DFT results

TlBS<sub>2</sub> (R-3m, No. 166) by r2SCAN -> root-mean-square displacement of thallium along the c axis at 298 K 0.194 Å, root-mean-square displacement of thallium perpendicular to the c axis at 298 K 0.163 Å, root-mean-square displacement of boron along the c axis at 298 K 0.121 Å, root-mean-square displacement of boron perpendicular to the c axis at 298 K 0.111 Å, root-mean-square displacement of sulfur along the c axis at 298 K 0.125 Å, root-mean-square displacement of sulfur perpendicular to the c axis at 298 K 0.117 Å
Cu<sub>2</sub>O (Pn-3m, No. 224), under uniaxial strain of +1.5% in the [111] direction by PBEsol -> strain energy E<sub>s</sub> 0.099 meV/atom, uniaxial tensile stress (negative in compression) 0.163 GPa
Ca<sub>2</sub>SnF<sub>8</sub> (C2/m, No. 12), sheared by +0.75% between the [010] and [001] axes by HSE06+BSE -> binding energy of the first direct exciton 1.656 eV, lowest bright exciton energy 5.561 eV, 589 nm refractive index with excitonic contributions included 1.533
Ti5Fe4Ni (P4/mmm) by r2SCAN + SOC -> Ni orbital moment for magnetization along the a axis 0.023 μ_B
Ag2ZnI4 (I-4) by LDA -> lowest zone-center optical phonon frequency (negative if imaginary) 33.41 cm^-1
Ba2Ca2BiSbO (I4mm) by r2SCAN + SOC (remark: The undoped crystal's own electrons and holes change the coefficient by 10 μV/K or more up to 10¹⁹ per cm³ at 600 K and up to 10¹⁹ at 900 K, and the second set's often at heavier doping and lower temperature too. Those values hang on the gap, and on giving electrons and holes the same relaxation time. r2SCAN usually makes a gap too narrow. HSE06 gives these bands a gap of 0.39 eV) -> thermopower S (undoped, a direction, 300 K) 4 μV/K, thermopower S (undoped, a direction, 600 K) 4 μV/K, thermopower S (undoped, a direction, 900 K) -1 μV/K, Seebeck coefficient along c at zero doping and T = 300 K -334 μV/K, Seebeck coefficient along c at zero doping and T = 600 K -286 μV/K, Seebeck coefficient along c at zero doping and T = 900 K -223 μV/K
PdCu<sub>8</sub> (I4/mmm, No. 139) by r2SCAN -> bare plasma frequency ω<sub>pl</sub> 6.97 eV, rms electron group velocity at E<sub>F</sub> 9.14 ×10⁵ m/s, electrical resistivity times electron MFP 9.67 ×10⁻¹⁶ Ω m², lowest plasma frequency ω<sub>p</sub> 6.39 eV, largest principal value of ω<sub>p</sub> 7.24 eV, ρλ product along the best axis 9.05 ×10⁻¹⁶ Ω m²
GaAlBP3 (Cm) by GW (G0W0@r2SCAN) -> calculated lowest direct band-gap energy E<sub>dir</sub> 2.055 eV
chalcopyrite BeSnAs<sub>2</sub> by an optimally tuned hybrid (PBE-based) -> tuned short-range exact-exchange admixture 24.1 %, spread of the Wannier function used for tuning 6.74 Å²
Sr<sub>2</sub>Pd<sub>6</sub>GeBi (C2/m, No. 12) by r2SCAN -> DOS at the Fermi level (SOC included) 0.42 per eV per atom
cubic TiC(100)/tetragonal Si<sub>3</sub>Ge(112) [diamond structure (110)] interface by r2SCAN+rVV10 (remark: this method failed a lab check: work of separation) -> work of separation 2.27 J/m²
K<sub>2</sub>OsBr<sub>4</sub>Cl<sub>2</sub> (C2/m, No. 12) by r2SCAN+rVV10 -> antiferromagnetic transition temperature 67 K, T<sub>MF</sub> 88 K, asymptotic Curie temperature -88 K, magnon bandwidth W 23 meV, maximum spin wave speed c<sub>max</sub> 16 km s⁻¹, minimum spin-wave velocity 12 km s⁻¹
P42/mnm ZnF2(100) on P42/mnm NiF2(100) by r2SCAN+rVV10 -> work of separation 1.81 J/m², smallest cross-interface atomic separation 1.98 Å, interface dipole (ID) -0.207 eV
LiF (Fm-3m) by PBE -> lattice parameter a 4.067 Å [lab value: a = 4.027 Å (single crystal, from 2d spacing of (200) planes)]
NaLuMg2Cd4Te8 (P-3m1) by r2SCAN+rVV10 -> net magnetization 0.00 μB per atom
Co<sub>2</sub>(OH)<sub>3</sub>Cl (C2/m, No. 12), (100) surface, Cl termination above OH, from the bulk band edges by HSE06 -> E<sub>vac</sub> − E<sub>CBM</sub> 2.31 eV
C<sub>4</sub>H<sub>6</sub>N<sub>6</sub>O<sub>3</sub> (C2/c, No. 15) by r2SCAN+rVV10 shifted to the HSE06 gap -> direct absorption edge (α = 1 μm⁻¹) 3.46 eV, calculated absorption edge offset above E<sub>g</sub> 0.02 eV, direct absorption edge (α = 10 μm⁻¹) 3.50 eV, 589 nm absorption coefficient due to k-conserving transitions 0.00 per μm, maximum theoretical PV efficiency for a 0.5-micrometer-thick absorber (direct absorption only) 1.4 %
Ti<sub>5</sub>NbC<sub>5</sub> (C2/m, No. 12), (001) surface, Ti termination above TiC by r2SCAN -> vacuum work function 2.77 eV
clinopyroxene CaMgGe<sub>2</sub>O<sub>6</sub>, Eu dopant on a Ca site by r2SCAN with HSE06 band edges -> charge-state transition level (0/+1) referenced to the VBM 3.24 eV, charge-state transition level (0/+1) under the CBM 1.93 eV
CaMg<sub>2</sub>SbAs (P3m1, No. 156) by HSE06 + SOC -> S (undoped, 900 K) -237 μV/K
amorphous As41Te59 by r2SCAN+rVV10 -> density (d) 5.383 g cm⁻³, average coordination number 2.493, mean bond length ⟨d⟩ 2.659 Å, formation energy per atom 0.116 eV per atom
Gd2SiI2 (P-3m1) by r2SCAN+rVV10 -> net magnetization 0.00 μB per atom
CdH<sub>12</sub>TeO<sub>9</sub> (R3, No. 146), at a pressure of 3 GPa by mBEEF -> electron band mass 1.85 m_e
Ag<sub>3</sub>TiF<sub>7</sub> (R3m, No. 160), free holes by HSE06 + SOC (remark: The holes are so heavy that they may hop rather than move in bands, which the calculation assumes) -> max. power factor/τ (T = 300 K) 14 ×10¹⁰ W/(m K² s), max. power factor/τ (T = 600 K) 14 ×10¹⁰ W/(m K² s), max. power factor/τ (T = 900 K) 12 ×10¹⁰ W/(m K² s)